cubic CoMgRuTa [No. 216]
functional: PBEsol+DMFT
long-time d-shell moment in the paramagnet (maximum over sites): 0.067 Bohr magnetons
maximum short-time (τ = 0) d-shell moment: 1.409 Bohr magnetons
quasiparticle mass enhancement: 1.248

Mg2AgSn2 [Cmmm]
functional: r2SCAN
DOS at E_F with SOC: 0.41 per eV per atom

orthorhombic Br4CdCs2 [No. 62]
functional: r²SCAN+rVV10
nearest-neighbour bond length d(Cd–Br): 2.58 Å
nearest-neighbour bond length d(Cs–Br): 3.60 Å

IrO2(110) [P4_2/mnm] on Bi2Te2Se(0001) [R-3m]
functional: r²SCAN+rVV10
remark: this method failed a lab check: work of separation
work of interfacial separation: 0.720 J/m²

LiCaSb [F-43m]
functional: r2SCAN
net spin moment: 0.0 μB/atom

Ba2Cu2ThS5 [C2/m]
functional: r²SCAN+rVV10
crystallographic density D_x: 5.60 g cm⁻³
decomposition energy (negative if stable): -42 meV atom⁻¹
cohesion energy: 5.27 eV/atom

Ca6Ag5In [Cmmm]
functional: r2SCAN
density of electronic states at ε_F: 0.68 per eV per atom

CuMnAs(100) [P4/nmm] on SiB3(110) [Imma]
functional: r²SCAN+rVV10
shortest distance across the interface: 2.07 Å
interface dipole: -0.06 eV

Y5RhIn2 [Pbam]
functional: r2SCAN
4d-projected local density of states at the Fermi level per eV per yttrium atom: 0.68
4d-projected local density of states at the Fermi level per eV per rhodium atom: 0.17
5s-projected local density of states at the Fermi level per eV per indium atom: 0.013
5p-projected local density of states at the Fermi level per eV per indium atom: 0.57

trigonal Cd2MgS2Te [No. 156], (0001) plane strained biaxially by +4.5%, remaining dimensions unchanged
functional: DSH
calculated smallest direct gap: 1.574 eV

triclinic PuRbS4Si [No. 2]
functional: r²SCAN+rVV10
V_zz(Rb): 2.67 ×10²¹ V/m²
EFG asymmetry (Rb): 0.13
magnitude of C_Q(Rb): 8.61 MHz
highest nuclear quadrupole resonance frequency of rubidium: 4.32 MHz
V_zz(Si): -1.19 ×10²¹ V/m²
EFG asymmetry (Si): 0.37

monoclinic Au2Ba3Si4 [No. 12]
functional: r2SCAN
real part of the relative permittivity at 633 nm: 1.1
optical dielectric constant (imaginary part, 633 nm): 8.7

monoclinic Li2P2S6 [No. 12], hole carriers
functional: HSE06+SOC
maximum power factor per unit relaxation time (PF/τ) at room temperature: 15 ×10¹⁰ W/(m K² s)
maximum power factor per unit relaxation time (PF/τ) at 600 K: 35 ×10¹⁰ W/(m K² s)
maximum power factor per unit relaxation time (PF/τ) at 900 K: 47 ×10¹⁰ W/(m K² s)

orthorhombic Br4CoPb [No. 63]
functional: HSE06
largest magnitude of the magnetisation integrated over one Co-centred atomic sphere: 2.62 Bohr magnetons

GaSb(110) [F-43m] on AlSb(110) [F-43m]
functional: r²SCAN+rVV10
work of separation (WoS): 1.44 J/m²
minimum film–substrate interatomic distance: 2.65 Å
interface dipole: 0.03 eV

TiCoGe [Pnma]
functional: HSE06
density of states N(E) averaged over approximately E_F ± 0.4 eV: 0.458 states/eV per atom

rhombohedral AlCaIrSr [No. 160]
functional: r²SCAN+rVV10
calculated 1L band gap: 0.00 eV

CuIn0.9Al0.1Te2 [No. 122], disordered solid solution
functional: r²SCAN+rVV10
mixing energy: 1.3 meV atom⁻¹
interaction parameter Ω: 0.059 eV per shared site
crystallographic density D_x: 5.97 g cm⁻³
(V − V_Vegard)/V_Vegard: 0.0 %

monoclinic CaO6Sr5 [No. 12]
functional: r2SCAN
highest phonon frequency ω_max: 488 1/cm
highest longitudinal-optic mode frequency at the Brillouin zone centre: 488 1/cm
phonon band center: 232 1/cm
Θ_D from the first moment of the phonon DOS: 445 K
largest phonon band gap: 0 1/cm
zero-point energy: 43.1 meV atom⁻¹

orthorhombic AgHS [No. 39]
functional: r²SCAN+rVV10
valence-band density-of-states effective mass: 0.60 m_e
valence band effective density of states N_v at room temperature: 1.2e+19 cm⁻³
VB1–VB2 splitting: 2.07 eV

monoclinic N6ScY5 [No. 12], Mg_Y center, Wyckoff position 4g (0, 0.34, 0)
functional: HSE06
E(0/-1) - E_VBM: 0.00 eV
E_CBM - E(0/-1): 1.07 eV

orthorhombic GeSSe [No. 25]
functional: HSE06+SOC
S_undoped(600 K) with DOS scattering: -729 μV/K
S_undoped(900 K) with DOS scattering: -474 μV/K

Y3MnIr8 [R3m]
functional: r2SCAN
Mn spin moment magnitude (with SOC): 4.39 Bohr magnetons

trigonal GdMnO6Sb [No. 149]
functional: r²SCAN+U shifted to the HSE06 gap
zero-frequency electronic refractive index: 2.08
high-frequency dielectric constant: 4.32
n(589 nm): 2.14
long-wavelength refractive-index anisotropy: 0.089
Δn(589 nm): 0.102
Abbe value: 24

orthorhombic CaMgSi [No. 62], Ca_Mg center, defect formation energy minimized over growth conditions
functional: r²SCAN with HSE06 band edges
defect formation energy E^f for a mid-gap Fermi level: 0.36 eV

I41/amd HfSiO4(101) on Im-3m Nb(110)
functional: r²SCAN+rVV10
remark: an idealized interface; this method failed its lab check
ion-clamped inverse interfacial capacitance C_i⁻¹: -0.6 m²/F
excess equivalent oxide thickness Δt_eq at fixed ionic positions: -0.2 Å

β-Ga2O3 [No. 12], V_Ga–N_O pair
functional: HSE06
remark: N_O–v_Ga(-4) may not be converged; N_O–v_Ga can rearrange into a lower defect; v_Ga can rearrange into a lower defect
pair binding energy (energy cost of separating the pair) for (N_O–V_Ga)^-4 formed from N_O^-1 + V_Ga^-3: -1.23 eV

CeHf3O8 [P-1], Ce vacancy, in the growth that favours it most
functional: r²SCAN with HSE06 band edges
formation energy in the +3 charge state with the Fermi level at the valence band maximum: 2.60 eV
formation energy in the +1 charge state with the Fermi level at the valence band maximum: 4.59 eV
formation energy in the 0 charge state with the Fermi level at the valence band maximum: 5.73 eV
formation energy in the -1 charge state with the Fermi level at the valence band maximum: 7.21 eV
formation energy in the -2 charge state with the Fermi level at the valence band maximum: 9.23 eV

tetragonal NiV(110) surface [No. 129], 10.4 Å slab
functional: r2SCAN
average nearest-neighbor distance: 2.363 Å
slab thickness d between the centres of the outermost atoms: 8.241 Å
min. internuclear distance: 2.330 Å

Pa2OF8 [C2/m]
functional: r2SCAN
F 2p PDOS per atom integrated over occupied states: 5.4
fluorine 2p band centre (filled states only, valence band top at zero): -2.26 eV

amorphous Si58Al33Sr9 oxynitride with 50% N
functional: r²SCAN+rVV10
remark: a learned potential made the glass
mean Z*_Al: 2.71 e
mean Z*_N: -2.27 e
mean Z*_O: -1.94 e
mean Z*_Si: 3.13 e
mean Z*_Sr: 2.53 e

CaLa2PdO6 [P21/c]
functional: r2SCAN
calculated band-gap energy: 2.3 eV